r²SCAN+U run on NiHf2O6 (P212121) finished: ρ = 8.52 g/cm^3, energy relative to the most stable decomposition products = 123 meV per atom